Computed values

tetragonal Lu$_2$Mo$_3$O$_{12}$ (space group P$\bar{4}$2$_1$m) by DFT-r2SCAN -> band gap pressure coefficient 2.9 meV/GPa, calculated band gap volume deformation potential -0.21 eV, calculated direct-gap volume deformation potential a$_V$ -0.36 eV, bulk modulus 71.7 GPa
SrZnSn (space group P63/mmc) by HSE06 with spin–orbit coupling -> Seebeck coefficient at zero doping and T = 300 K -28 μV K⁻¹, Seebeck coefficient at zero doping and T = 600 K -26 μV K⁻¹, Seebeck coefficient at zero doping and T = 900 K -20 μV K⁻¹
rhombohedral PtNi$_3$O$_6$ (space group R3), +1% equibiaxial strain in (0001) by r2SCAN+rVV10 -> largest single-site spin moment (m$_{max}$) 1.605 Bohr magnetons, strain-induced change in total energy 2.126 meV atom⁻¹, mean in-plane stress (negative in compression) 3.528 GPa
orthorhombic In$_2$SnTeO$_8$ (space group Cmmm) by r2SCAN shifted to the HSE06 gap -> calculated absorption onset relative to the band gap 0.72 eV, direct absorption onset at α = 10 μm⁻¹ 4.25 eV, direct absorption coefficient at 589 nm 0.00 per μm, ideal solar cell efficiency for a 0.5 μm thick absorber with direct absorption only 2.5 %